{"formula": "Y-Ag-Sn compound Y₂Ag₂Sn", "sg": "P4/mbm", "xc": "DFT-r2SCAN", "electronic density of states N(EF) with SO coupling [per eV per atom]": 0.50}
{"formula": "Li1 O6 Sb1 W1", "sg": "Pbcn", "case": "121Sb Mössbauer spectrum", "xc": "DFT-r2SCAN", "Sb Mössbauer isomer shift with respect to InSb [mm/s]": 8.16, "nuclear quadrupole coupling constant of antimony [mm/s]": -2.43, "antimony electric field gradient (Vzz) [×10²¹ V/m²]": 5.54, "electric field gradient asymmetry η at the antimony nucleus": 0.87}
{"formula": "bismuth sesquioxide (Bi₂O₃)", "sg": "I4/m", "case": "non-spin-polarized", "xc": "DFT-r2SCAN", "theoretical smallest direct band-gap energy Eg,dir [eV]": 3.14, "experimental value": "Bi2O3 (β, tetragonal, P-421c): band gap = 2.58 eV"}
{"formula": "aluminum orthoniobate (AlNbO₄)", "sg": "C2/m", "case": "holes", "xc": "HSE06 with spin–orbit coupling", "remark": "The holes are so heavy that they may hop rather than move in bands, which the calculation assumes", "Seebeck coefficient at 300 K and a carrier concentration of 1e+18 cm⁻³ [μV K⁻¹]": 720, "Seebeck coefficient at 300 K and a carrier concentration of 1e+19 cm⁻³ [μV K⁻¹]": 521, "Seebeck coefficient at 300 K and a carrier concentration of 1e+20 cm⁻³ [μV K⁻¹]": 323, "Seebeck coefficient at 300 K and a carrier concentration of 1e+21 cm⁻³ [μV K⁻¹]": 127}
{"formula": "Ir2Cu3", "sg": "R-3m", "xc": "DFT-r2SCAN", "Cu–Cu nearest-neighbor distance [Å]": 2.50, "shortest Ir–Cu bond length [Å]": 2.63}
{"formula": "RuCoNi2Si8", "sg": "P4/mmm", "xc": "DFT-PBEsol", "lowest zone-center optical phonon frequency (negative if imaginary) [cm⁻¹]": 150.9, "300 K lattice-scattering resistivity in the basal plane [micro-ohm cm]": 27.63, "e-ph resistivity at 300 K (I ∥ c) [micro-ohm cm]": 28.58, "electron-phonon interaction constant lambda": 0.670, "electron mean free path λ (300 K) [nm]": 6.386}
{"formula": "calcium palladium silicide CaPd₂Si₂", "sg": "I4/mmm", "xc": "DFT-r2SCAN", "bare Drude plasma energy [eV]": 5.31, "minimum unscreened ħω_p over polarizations [eV]": 5.19, "first (lowest) plasmon energy [eV]": 14.47, "plasmonic quality factor −ε1/ε2 at 633 nm": 0.92, "solar absorptance αs (opaque) [%]": 35, "light transmittance τv of a 10 nm layer [%]": 44}
{"formula": "sapphire (aluminum(III) oxide)", "case": "(V_Al–Cl_O) defect complex", "xc": "DFT-HSE06", "remark": "Cl_O–v_Al can rearrange into a lower defect; the host may rearrange around Cl_O(-1); v_Al can rearrange into a lower defect", "pairing energy for Fermi level at the conduction band minimum (> 0 is attractive) [eV]": 2.29}
{"formula": "hafnium aluminum nitride Hf₄AlN₂", "sg": "Cmcm", "xc": "DFT-r2SCAN", "G [GPa]": 106, "tensile modulus [GPa]": 267, "Poisson's ratio σ": 0.26, "calculated density [g/cc]": 12.1, "modulus of hydrostatic compression [GPa]": 185, "elastic anisotropy index Aᵁ": 0.47}
{"formula": "Ge1 Pd1 Si1", "sg": "P4/nmm", "xc": "MS-B86bl", "mean density of states in a window of roughly ±0.2 eV centred on EF [states/eV per atom]": 0.316}
{"formula": "lithium manganese uranium selenide Li₂MnUSe₄", "sg": "P2/m", "xc": "DFT-r2SCAN", "manganese electric field gradient (Vzz) [×10²¹ V/m²]": 0.69, "electric field gradient asymmetry η at the manganese nucleus": 0.81, "Mn NQCC (absolute value) [MHz]": 5.49, "highest pure quadrupole resonance frequency of manganese [MHz]": 1.50}
{"formula": "Ru-W-Ga compound Ru₂WGa", "sg": "Fm3̄m", "xc": "DFT-r2SCAN", "imaginary dielectric function ε2 (interband only) at 3 eV": 44, "imaginary dielectric function ε2 (interband only) at 5 eV": 10}
{"formula": "zirconium(IV) silicate (ZrSiO₄)", "sg": "I4₁/amd", "case": "(La_Zr–F_O) defect complex", "xc": "DFT-r2SCAN", "pairing energy for (F_O–La_Zr)[0] formed from F_O[+1] + La_Zr[−1] (> 0 is attractive) [eV]": 0.60}
{"formula": "Ti-Pt-Zn compound TiPtZn", "sg": "Cmcm", "xc": "DFT-r2SCAN", "Zn–Zn nearest-neighbor distance [Å]": 2.57, "shortest Ti–Pt bond length [Å]": 2.62}
{"formula": "La1 P6 Si2", "sg": "Cmc2₁", "case": "V_Si defect, on the 8b lattice site at 0.17, 0.18, 0.19", "xc": "r2SCAN with HSE06 band edges", "0–0 transition energy for hole capture starting from charge state -2 [eV]": 0.76, "Franck–Condon relaxation energy on hole trapping by the -2 charge state [eV]": 0.15, "emission peak energy for radiative hole capture in charge state -2 [eV]": 0.61}
{"formula": "Cd2OS", "sg": "Cmc21", "xc": "HSE06 with spin–orbit coupling", "Seebeck coefficient at zero doping and 600 K with 1/τ(E) ∝ DOS(E) [μV K⁻¹]": -857, "Seebeck coefficient at zero doping and 900 K with 1/τ(E) ∝ DOS(E) [μV K⁻¹]": -561}